DFT results

According to r2SCAN, BiLaBa$_{2}$O$_{6}$ [Pn$\bar{3}$] has a calculated change in the smallest direct energy gap per unit volumetric strain of -7.45 eV and a bulk modulus B of 117 GPa. At the r2SCAN level, NbTaCaO$_{6}$ [P$\bar{3}$1c] shows a calculated change in the smallest direct energy gap per unit volumetric strain of -0.69 eV and a bulk modulus B of 97.3 GPa. According to r2SCAN, silver ditungstate [P$\bar{1}$] has a calculated change in the smallest direct energy gap per unit volumetric strain of 1.34 eV and a bulk modulus B of 55.6 GPa. According to r2SCAN, WYN$_{3}$ [Pmc2$_{1}$] has a calculated change in the smallest direct energy gap per unit volumetric strain of 2.14 eV and a bulk modulus B of 150 GPa.